| Crystal | Symmetry | Theory | CIELAB lightness L* | a* coordinate in CIELAB color space | Colour coordinate b* | Chroma C* |
|---|---|---|---|---|---|---|
| BaCu₄SbP₂ | P4/mmm, No. 123 | DFT (r2SCAN) | 65 | 3 | 9 | 9 |
| Mg₁₄AgSn | P4/mmm, No. 123 | DFT (r2SCAN) | 95 | 0.00 | 0.00 | 0.00 |
| CaLaAg₄ | Imm2, No. 44 | DFT (r2SCAN) | 82 | -1 | 10 | 10 |
| SrCa₂GaO | P4/mmm, No. 123 | DFT (r2SCAN) | 65 | -4 | -4 | 5 |
| Y₃Ga₈Al₃ | Immm, No. 71 | DFT (r2SCAN) | 85 | 1 | 0.00 | 1 |
| Nb6Mo2Ga | P-3m1 | DFT (r2SCAN) | 82 | 2 | 5 | 5 |
| Mg₅CuIn₄ | P4/mmm, No. 123 | DFT (r2SCAN) | 93 | 1 | 3 | 4 |